With DFT (r2SCAN), we obtain for LaCo2Ge2 (space group I4/mmm) a 5d-projected electron count per La site in the occupied bands of 2.2, an occupied La 5d band center relative to the Fermi level of -2.74 eV, a 4f-projected electron count per La site in the occupied bands of 0.2, an occupied La 4f band center relative to the Fermi level of -1.84 eV, a 3d-projected electron count per Co site in the occupied bands of 7.9 and an occupied Co 3d band center relative to the Fermi level of -1.95 eV. Calculations on Ti2NbMo3 (space group Cmmm) with DFT (r2SCAN) yield a 3d-projected electron count per Ti site in the occupied bands of 2.8, an occupied Ti 3d band center relative to the Fermi level of -1.39 eV, a 4d-projected electron count per Nb site in the occupied bands of 4.3, an occupied Nb 4d band center relative to the Fermi level of -2.10 eV, a 4d-projected electron count per Mo site in the occupied bands of 5.4 and an occupied Mo 4d band center relative to the Fermi level of -1.78 eV. Calculations on LaSc5In6 (space group Immm) with DFT (r2SCAN) yield a 5s-projected electron count per In site in the occupied bands of 1.2, an occupied In 5s band center relative to the Fermi level of -5.96 eV, a 5p-projected electron count per In site in the occupied bands of 2.3 and an occupied In 5p band center relative to the Fermi level of -2.52 eV. Calculations on Hf2ZrNb (space group P4/mmm) with DFT (r2SCAN) yield a 5d-projected electron count per Hf site in the occupied bands of 3.0, an occupied Hf 5d band center relative to the Fermi level of -1.41 eV, a 4d-projected electron count per Zr site in the occupied bands of 3.1, an occupied Zr 4d band center relative to the Fermi level of -1.30 eV, a 4d-projected electron count per Nb site in the occupied bands of 4.4 and an occupied Nb 4d band center relative to the Fermi level of -1.48 eV. Calculations on C9H13N4NdO9 (space group P-1) with r2SCAN+rVV10 yield a 5d-projected electron count per Nd site in the occupied bands of 1.1, an occupied Nd 5d band center relative to the valence band maximum of -4.34 eV, a 2p-projected electron count per C site in the occupied bands of 2.6, an occupied C 2p band center relative to the valence band maximum of -5.08 eV, a 2p-projected electron count per O site in the occupied bands of 4.9 and an occupied O 2p band center relative to the valence band maximum of -3.90 eV. With DFT (r2SCAN), we obtain for Pt2BiTe (space group P-6m2) a 5d-projected electron count per Pt site in the occupied bands of 9.1, an occupied Pt 5d band center relative to the Fermi level of -3.28 eV, a 6s-projected electron count per Bi site in the occupied bands of 1.9, an occupied Bi 6s band center relative to the Fermi level of -11.09 eV, a 6p-projected electron count per Bi site in the occupied bands of 2.9 and an occupied Bi 6p band center relative to the Fermi level of -3.97 eV. Calculations on Ag2MnSnSe4 (space group Pmn21) with r2SCAN+rVV10 yield a 5p-projected electron count per Sn site in the occupied bands of 2.0, a 4p-projected electron count per Se site in the occupied bands of 4.8 and an occupied Se 4p band center relative to the valence band maximum of -2.96 eV. Calculations on Na2Pb2(CO3)3 (space group Amm2) with DFT (r2SCAN) yield a 2p-projected electron count per O site in the occupied bands of 4.8 and an occupied O 2p band center relative to the valence band maximum of -3.41 eV.